Simulation summary

Crystal & Symmetry & Theory & r2SCAN phonon thermal conductivity in the a direction at 300 K from Boltzmann transport theory [W/m·K] & r2SCAN lattice thermal conductivity κ$_L$ in the b direction at 300 K from the phonon Boltzmann equation [W/m·K] & κ$_L$,c(300 K) from DFT (r2SCAN) + phonon BTE [W/m·K] & Phonon mean-free-path at a normalised accumulated thermal conductivity of 0.5 at 300 K (Peierls–Boltzmann equation, r²SCAN) [nm] & Mean κ$_{lat}$ at 300 K with no phonon–isotope scattering (r2SCAN phonon BTE) [W/m·K] & Fractional four-phonon contribution to the inverse lifetime of heat-carrying phonons at 300 K from Boltzmann transport theory at the r2SCAN level [%] \\
\hline
Ca$_2$GeSiN$_4$ & Pc, #7 & DFT (r2SCAN) & 10.55 & 12.21 & 16.53 & 106.2 & 13.29 & 5.4 \\
CsY(SeO$_3$)$_2$ & Pa$\bar{3}$, #205 & DFT (r2SCAN) & 0.97 & 0.97 & 0.97 & 20.6 & 0.97 & 17.7 \\